| Compound | Theory | Vibrational entropy (50 K) [J/(mol K)] | Vibrational entropy (100 K) [J/(mol K)] | Vibrational entropy (200 K) [J/(mol K)] | Vibrational entropy (298 K) [J/(mol K)] | Vibrational entropy (600 K) [J/(mol K)] | Vibrational entropy (1000 K) [J/(mol K)] |
|---|---|---|---|---|---|---|---|
| cubic Laves phase LaIr2 | r²SCAN | 20.1 | 55.2 | 101.4 | 130.2 | 181.8 | 219.9 |